Simulation summary

Calculations on Mg₃Rh₂CuIn₃ (P-62m, No. 189) with r2SCAN yield a rhodium 4d occupation number per atom of 8.7, a centre of gravity of the occupied Rh 4d states with respect to the Fermi energy of -2.03 eV, a copper 3d occupation number per atom of 9.7, a centre of gravity of the occupied Cu 3d states with respect to the Fermi energy of -3.49 eV, an indium 5s occupation number per atom of 1.3 and a centre of gravity of the occupied In 5s states with respect to the Fermi energy of -5.86 eV.